Compound; Space group; Case; observed; Theory; Remark; Result
orthorhombic Ta₂WMoC₄; #25; -; -; DFT-r2SCAN; -; cell volume per atom 10.9 Å3/atom
C4H5N3Se5; P-1; -; -; HSE06+D3(BJ); -; calculated band gap E_g 1.83 eV
triclinic C₄H₁₅B₁₁Br₆Pb; #2; -; -; PET-MAD-S 1.6+D3(BJ) (machine-learned potential); -; "polycrystalline shear modulus in the Voigt-Reuss-Hill approximation 6.05 GPa; Young's modulus (Voigt–Reuss–Hill average) 15.27 GPa; Poisson's ratio (Voigt–Reuss–Hill average) 0.263"
orthorhombic CaYAgTe₂S; #63; -; -; r2SCAN+rVV10; -; "E above hull 92 meV atom⁻¹; cohesive energy per atom 4.45 eV atom⁻¹; density ρ 5.53 g/cm^3; formation energy per atom including spin-orbit coupling -1.473 eV atom⁻¹"
cubic ScCo₄Zn; #216; +3% axial strain in the [111] direction; -; PET-OMat-S (machine-learned potential); -; "strain-induced change in total energy 5.216 meV atom⁻¹; uniaxial stress σ (positive in tension) 4.293 GPa"
rhombohedral YMg₂Au₂Zn₂; #166; -; -; DFT-r2SCAN; -; "interband ε_2 at 3 eV 7.9; interband ε_2 at 5 eV 7.5"
orthorhombic Sr₂Bi₂O₇; #74; substitutional Cr impurity at the Bi site, Wyck. 4b, frac. coords. 0 0 0.5; -; r2SCAN with HSE06 band edges; further charges may be stable; "donor level (+1/0) above E_v 1.32 eV; donor level (+1/0) below E_c 0.35 eV"
orthorhombic ruthenium monosilicide (RuSi); #62; -; -; DFT-r2SCAN; -; "450 nm reflectance 47 %; 550 nm reflectance 46 %; 633 nm reflectance 46 %; 650 nm reflectance 46 %"
Ta2CrFe; Fm-3m; -; -; DFT-r2SCAN; -; formation enthalpy 0.00 eV atom⁻¹
cubic Zn₃Te₂Cl₂; #199; -; -; DFT-PBEsol; -; "C44 18.95 GPa; Poisson's ratio (Voigt–Reuss–Hill average) 0.368"
monoclinic CaY₂BeO₅; #14; -; -; DFT-r2SCAN; -; formation enthalpy -3.43 eV atom⁻¹
1T-Ta2CS2; P-3m1; neutral C vacancy, C-rich; -; r2SCAN+rVV10; -; E_form 2.10 eV
orthorhombic CaInGa₃; #31; -; -; DFT-r2SCAN; -; ρλ figure of merit along the worst transport axis 35.8 ×10⁻¹⁶ Ω m²
CaBe2Ge2-type SrPd₂Sb₂; -; Mn as a dilute alloying solute; -; DFT-r2SCAN; it replaces Pd; "ΔH_soln (at solute saturation) 0.17 eV; solute relaxation volume 3.4 Å³ per solute atom; μ_solute 4.0 μ_B"
orthorhombic BaTiP₂; #67; -; -; DFT-r2SCAN; -; formation enthalpy -1.11 eV atom⁻¹
rhombohedral NiCu₃; #166; -; Cu0.75Ni0.25 (alloy, Fm-3m): band gap 0 eV (metallic, no gap); DFT-r2SCAN; -; calculated band gap E_g 0.00 eV
tetragonal MgZnSe₂; #122; substitutional Ni impurity at the Mg site; -; r2SCAN+rVV10 with HSE06 band edges; -; "E_ZPL (hole capture, initial charge -1) 2.28 eV; E_rel (h⁺ capture at q = -1) 0.23 eV; mean phonon energy ħω for hole capture at q = -1 25 meV; lower limit of the Huang-Rhys parameter for hole capture at q = -1 9.2; classical barrier height E_b for nonradiative h⁺ capture at q = -1 4.51 eV; peak photon energy emitted if hole capture by the -1 charge state is radiative 2.04 eV"
monoclinic Rb₂ThI₄Br₂; #12; -; -; r2SCAN+rVV10; -; "E above hull 15 meV atom⁻¹; cohesive energy per atom 3.59 eV atom⁻¹; density ρ 4.64 g/cm^3; formation energy per atom including spin-orbit coupling -1.712 eV atom⁻¹"
perovskite calcium stannate; -; -; -; DFT-r2SCAN; -; "mean onsite force constant of the calcium atoms 129 N/m; mean onsite force constant of the tin atoms 427 N/m; mean onsite force constant of the oxygen atoms 193 N/m"
tetragonal Ti₃WIr₂; #123; -; -; MACE-MPA-0 (machine-learned potential); doubtful: the cell is unstable against strain in DFT; "C44 83.18 GPa; Poisson's ratio (Voigt–Reuss–Hill average) 0.357; longitudinal wave velocity of the polycrystalline aggregate 4.762 km/s; isotropic aggregate V_S 2.245 km/s; Debye temperature (elastic) 303.1 K"
orthorhombic Ag₂HgSiO₄; #42; -; -; r2SCAN + SOC; The undoped crystal's own electrons and holes change the coefficient by 10 μV/K or more up to 10²⁰ per cm³ at 300 K, up to 10²¹ at 600 K and up to 10²¹ at 900 K, and the second set's often at heavier doping and lower temperature too. Those values, of which some even have their sign reversed, hang on the gap, and on giving electrons and holes the same relaxation time. r2SCAN usually makes a gap too narrow. HSE06 gives these bands a gap of 1.09 eV; "Seebeck coefficient α at 300 K without doping -88 uV/K; Seebeck coefficient α at 600 K without doping -85 uV/K; Seebeck coefficient α at 900 K without doping -90 uV/K"
orthorhombic LaYAl₂; #38; -; -; DFT-r2SCAN; -; "La 5d orbital occupancy per atom 2.2; centre of gravity of the occupied La 5d states with respect to the Fermi energy -1.32 eV; La 4f orbital occupancy per atom 0.1; centre of gravity of the occupied La 4f states with respect to the Fermi energy -0.89 eV; Y 4d orbital occupancy per atom 1.8; centre of gravity of the occupied Y 4d states with respect to the Fermi energy -1.27 eV"
hexagonal Li₆BeO₄; #186; -; -; DFT-HSE06; -; "calculated E_g^dir 6.79 eV; bandgap calculated with spin–orbit coupling (SOC) 6.79 eV"
trigonal Li₃DySb₂; #164; -; -; DFT-r2SCAN; -; "principal component of the electric field gradient at the antimony site 0.63 ×10²¹ V/m²; electric field gradient asymmetry η at the antimony nucleus 0.00; unsigned quadrupole coupling constant (QCC) of Sb 8.32 MHz; position of the highest-frequency peak in the antimony NQR spectrum 2.49 MHz"